| Crystal | Case | Method | Remark | Result |
|---|---|---|---|---|
| wurtzite ZnO | calcium–vacancy pair moving on the zinc sublattice, -2 charge state | r2SCAN meta-GGA | this method missed its lab check | migration barrier (within the (0 0 1) plane) 1.17 eV |
| rutile GeO2 | interstitial nitrogen (N(i)) diffusion, -1 charge state | RPA+ on r2SCAN's orbitals | this method missed its lab check | migration barrier (in all three dimensions) 2.04 eV |